{"compound": "tetragonal NiCu6Au", "space_group": "P4/mmm", "method": "r2SCAN meta-GGA", "Ni 3d projected DOS at the Fermi level (states/eV per Ni atom)": 0.47, "Cu 3d projected DOS at the Fermi level (states/eV per Cu atom)": 0.092, "Au 5d projected DOS at the Fermi level (states/eV per Au atom)": 0.045}
{"compound": "tetragonal Cr2Pt9Ge", "space_group": "P4/mmm", "method": "r2SCAN meta-GGA", "Cr 3d projected DOS at the Fermi level (states/eV per Cr atom)": 1.51, "Pt 5d projected DOS at the Fermi level (states/eV per Pt atom)": 0.97, "Ge 4s projected DOS at the Fermi level (states/eV per Ge atom)": 0.057, "Ge 4p projected DOS at the Fermi level (states/eV per Ge atom)": 0.16}